{"compound": "Ni9InSn2", "space_group": "P-6m2", "method": "PBEsol", "volume of the conventional unit cell (Z = 1) [Å³]": 163.2, "volume per atom [Å³]": 13.60}
{"compound": "AgPbSF", "space_group": "P4/nmm", "method": "r²SCAN", "cell volume V [Å³]": 152.0, "number of formula units Z": 2, "volume per atom [Å³]": 19.00}
{"compound": "PtNi3Si4", "space_group": "Pm", "method": "PET-OMat-S (machine-learned potential)", "unit cell volume [Å³]": 103.7, "number of atoms in the cell": 8}
{"compound": "Sn7STe6", "space_group": "R-3m", "method": "r²SCAN", "unit-cell volume (hexagonal axes, Z = 3) [Å³]": 1305}